Simulation summary

Am(NO$_{3}$)(SO$_{4}$)·3H$_{2}$O (space group P2$_{1}$/m, no. 11) was studied in r²SCAN+rVV10, where its m$_{e}$* (DOS) equals 24 mₑ, its effective density of states in the conduction band at 300 K equals 2.9e+21 cm^-3, its energy difference from the first conduction band to the next with the same spin equals 0.00 eV, its spin splitting between the conduction band edges equals 1.27 eV, its hole density-of-states effective mass equals 18 mₑ and its effective density of states for holes at T = 300 K equals 1.9e+21 cm^-3.
CdK$_{2}$RbF$_{5}$ (space group Immm, no. 71) was studied in DFT-r2SCAN, where its m$_{e}$* (DOS) equals 0.55 mₑ, its effective density of states in the conduction band at 300 K equals 1e+19 cm^-3, its splitting between the lowest and second-lowest conduction bands equals 2.65 eV, its m$_{h}$* equals 1.9 mₑ, its hole density-of-states effective mass equals 7.1 mₑ and its effective density of states for holes at T = 300 K equals 4.7e+20 cm^-3.
VPbLiO$_{5}$ (space group C2/c, no. 15) was studied in DFT-r2SCAN, where its m$_{e}$* (DOS) equals 1.2 mₑ, its effective density of states in the conduction band at 300 K equals 3.1e+19 cm^-3, its splitting between the lowest and second-lowest conduction bands equals 1.74 eV, its m$_{h}$* equals 5.9 mₑ, its hole density-of-states effective mass equals 9.0 mₑ and its effective density of states for holes at T = 300 K equals 6.7e+20 cm^-3.
Within DFT-r2SCAN, CdLiKO$_{2}$ (space group C2/m, no. 12) is found to have a m$_{e}$* (DOS) of 0.42 mₑ, an effective density of states in the conduction band at 300 K of 6.9e+18 cm^-3, a splitting between the lowest and second-lowest conduction bands of 2.11 eV, a m$_{h}$* of 2.4 mₑ, a hole density-of-states effective mass of 3.8 mₑ and an effective density of states for holes at T = 300 K of 1.9e+20 cm^-3.
Within r²SCAN+rVV10, C16H16ClNO3S (space group P21) is found to have a m$_{e}$* (DOS) of 13 mₑ, an effective density of states in the conduction band at 300 K of 1.1e+21 cm^-3, a splitting between the lowest and second-lowest conduction bands of 0.00 eV, a m$_{h}$* of 13 mₑ, a hole density-of-states effective mass of 10 mₑ and an effective density of states for holes at T = 300 K of 7.9e+20 cm^-3.
Within r²SCAN+U, K$_{2}$NiN$_{4}$O$_{12}$ (space group Cc, no. 9) is found to have a m$_{e}$* (DOS) of 8.2 mₑ, an effective density of states in the conduction band at 300 K of 5.9e+20 cm^-3, an energy difference from the first conduction band to the next with the same spin of 0.00 eV, a spin splitting between the conduction band edges of 0.01 eV, a hole density-of-states effective mass of 16 mₑ and an effective density of states for holes at T = 300 K of 1.6e+21 cm^-3.
Within r²SCAN+U+rVV10, VPbTlCl$_{6}$ (space group P312, no. 149) is found to have a m$_{e}$* (DOS) of 5.7 mₑ, an effective density of states in the conduction band at 300 K of 3.4e+20 cm^-3, an energy difference from the first conduction band to the next with the same spin of 1.22 eV, a spin splitting between the conduction band edges of 1.27 eV, a m$_{h}$* of 2.7 mₑ and a hole density-of-states effective mass of 3.4 mₑ.
Within DFT-r2SCAN, SnBeAsP (space group I2$_{1}$2$_{1}$2$_{1}$, no. 24) is found to have a m$_{e}$* (DOS) of 0.72 mₑ, an effective density of states in the conduction band at 300 K of 1.5e+19 cm^-3, a splitting between the lowest and second-lowest conduction bands of 0.09 eV, a m$_{h}$* of 0.33 mₑ, a hole density-of-states effective mass of 0.33 mₑ and an effective density of states for holes at T = 300 K of 4.8e+18 cm^-3.
Nd$_{2}$NiO$_{4}$ (space group P4$_{2}$/ncm) was studied in r²SCAN+U, where its m$_{e}$* (DOS) equals 0.66 mₑ, its effective density of states in the conduction band at 300 K equals 1.3e+19 cm^-3, its energy difference from the first conduction band to the next with the same spin equals 0.29 eV, its m$_{h}$* equals 1.2 mₑ, its hole density-of-states effective mass equals 4.8 mₑ and its effective density of states for holes at T = 300 K equals 2.6e+20 cm^-3.
Eu2TmTaO6 (space group C2/m) was studied in DFT-r2SCAN, where its m$_{e}$* (DOS) equals 0.39 mₑ, its effective density of states in the conduction band at 300 K equals 6.1e+18 cm^-3, its energy difference from the first conduction band to the next with the same spin equals 0.29 eV, its spin splitting between the conduction band edges equals 0.23 eV, its hole density-of-states effective mass equals 38 mₑ and its effective density of states for holes at T = 300 K equals 5.8e+21 cm^-3.
SnSrTeSe (space group Pmm2, no. 25) was studied in r²SCAN+rVV10, where its m$_{e}$* (DOS) equals 0.63 mₑ, its effective density of states in the conduction band at 300 K equals 1.3e+19 cm^-3, its splitting between the lowest and second-lowest conduction bands equals 0.55 eV, its m$_{h}$* equals 0.15 mₑ, its hole density-of-states effective mass equals 0.33 mₑ and its effective density of states for holes at T = 300 K equals 4.7e+18 cm^-3.
Cs2UBr6Cl (space group R-3) was studied in r²SCAN+U, where its m$_{e}$* (DOS) equals 6.5 mₑ, its effective density of states in the conduction band at 300 K equals 4.1e+20 cm^-3, its energy difference from the first conduction band to the next with the same spin equals 0.00 eV, its spin splitting between the conduction band edges equals 0.73 eV, its m$_{h}$* equals 13 mₑ and its hole density-of-states effective mass equals 8.5 mₑ.
Within r²SCAN+rVV10, C10H8O2 (space group P-1) is found to have a m$_{e}$* (DOS) of 10 mₑ, an effective density of states in the conduction band at 300 K of 7.9e+20 cm^-3, a splitting between the lowest and second-lowest conduction bands of 0.01 eV, a m$_{h}$* of 8.8 mₑ, a hole density-of-states effective mass of 6.5 mₑ and an effective density of states for holes at T = 300 K of 4.1e+20 cm^-3.
Within DFT-r2SCAN, CeGe2O6 (space group C2/c) is found to have a m$_{e}$* (DOS) of 38 mₑ, an effective density of states in the conduction band at 300 K of 5.9e+21 cm^-3, a splitting between the lowest and second-lowest conduction bands of 0.00 eV, a m$_{h}$* of 11 mₑ, a hole density-of-states effective mass of 16 mₑ and an effective density of states for holes at T = 300 K of 1.6e+21 cm^-3.
Within DFT-r2SCAN, HgBaO$_{2}$ (space group R$\bar{3}$m, no. 166) is found to have a m$_{e}$* (DOS) of 0.67 mₑ, an effective density of states in the conduction band at 300 K of 1.4e+19 cm^-3, a splitting between the lowest and second-lowest conduction bands of 3.62 eV, a m$_{h}$* of 1.7 mₑ, a hole density-of-states effective mass of 5.1 mₑ and an effective density of states for holes at T = 300 K of 2.9e+20 cm^-3.
K2NdPmS4 (space group P2/m) was studied in r²SCAN+rVV10, where its m$_{e}$* (DOS) equals 1.2 mₑ, its effective density of states in the conduction band at 300 K equals 3.3e+19 cm^-3, its splitting between the lowest and second-lowest conduction bands equals 0.01 eV, its m$_{h}$* equals 0.92 mₑ, its hole density-of-states effective mass equals 1.7 mₑ and its effective density of states for holes at T = 300 K equals 5.6e+19 cm^-3.
Within r²SCAN+rVV10, Fr$_{3}$As$_{2}$Br$_{9}$ (space group P$\bar{3}$m1, no. 164) is found to have a m$_{e}$* (DOS) of 0.44 mₑ, an effective density of states in the conduction band at 300 K of 7.4e+18 cm^-3, a splitting between the lowest and second-lowest conduction bands of 0.58 eV, a m$_{h}$* of 1.2 mₑ, a hole density-of-states effective mass of 2.6 mₑ and an effective density of states for holes at T = 300 K of 1.1e+20 cm^-3.
Fe$_{2}$OF$_{3}$ (space group Cmcm, no. 63) was studied in r²SCAN+U, where its m$_{e}$* (DOS) equals 6.6 mₑ, its effective density of states in the conduction band at 300 K equals 4.3e+20 cm^-3, its energy difference from the first conduction band to the next with the same spin equals 0.00 eV, its spin splitting between the conduction band edges equals 2.55 eV, its m$_{h}$* equals 9.4 mₑ and its hole density-of-states effective mass equals 16 mₑ.
Within r²SCAN+rVV10, CdDyFrSe$_{3}$ (space group Cmcm, no. 63) is found to have a m$_{e}$* (DOS) of 0.26 mₑ, an effective density of states in the conduction band at 300 K of 3.3e+18 cm^-3, a splitting between the lowest and second-lowest conduction bands of 0.24 eV, a m$_{h}$* of 0.80 mₑ, a hole density-of-states effective mass of 1.2 mₑ and an effective density of states for holes at T = 300 K of 3.5e+19 cm^-3.
C$_{6}$H$_{8}$FNO$_{2}$ (space group P4$_{1}$, no. 76) was studied in r²SCAN+rVV10, where its m$_{e}$* (DOS) equals 8.3 mₑ, its effective density of states in the conduction band at 300 K equals 6e+20 cm^-3, its splitting between the lowest and second-lowest conduction bands equals 0.00 eV, its m$_{h}$* equals 17 mₑ, its hole density-of-states effective mass equals 17 mₑ and its effective density of states for holes at T = 300 K equals 1.8e+21 cm^-3.
FeCl$_{2}$F$_{2}$ (space group Cmmm, no. 65) was studied in r²SCAN+U+rVV10, where its m$_{e}$* (DOS) equals 7.4 mₑ, its effective density of states in the conduction band at 300 K equals 5.1e+20 cm^-3, its energy difference from the first conduction band to the next with the same spin equals 0.13 eV, its m$_{h}$* equals 0.44 mₑ, its hole density-of-states effective mass equals 6.4 mₑ and its effective density of states for holes at T = 300 K equals 4e+20 cm^-3.
Within r²SCAN+rVV10, HgRb$_{2}$Cl$_{4}$ (space group P2$_{1}$/m, no. 11) is found to have a m$_{e}$* (DOS) of 0.67 mₑ, an effective density of states in the conduction band at 300 K of 1.4e+19 cm^-3, a splitting between the lowest and second-lowest conduction bands of 0.61 eV, a m$_{h}$* of 1.6 mₑ, a hole density-of-states effective mass of 6.6 mₑ and an effective density of states for holes at T = 300 K of 4.3e+20 cm^-3.
Within DFT-r2SCAN, Tl2HfW3O12 (space group R-3m) is found to have a m$_{e}$* (DOS) of 5.9 mₑ, an effective density of states in the conduction band at 300 K of 3.6e+20 cm^-3, a splitting between the lowest and second-lowest conduction bands of 0.00 eV, a m$_{h}$* of 2.5 mₑ, a hole density-of-states effective mass of 8.7 mₑ and an effective density of states for holes at T = 300 K of 6.5e+20 cm^-3.
Within r²SCAN+rVV10, SrCa2Sn3Te6 (space group C2/m) is found to have a m$_{e}$* (DOS) of 0.38 mₑ, an effective density of states in the conduction band at 300 K of 5.8e+18 cm^-3, a splitting between the lowest and second-lowest conduction bands of 0.19 eV, a m$_{h}$* of 0.32 mₑ, a hole density-of-states effective mass of 0.29 mₑ and an effective density of states for holes at T = 300 K of 3.9e+18 cm^-3.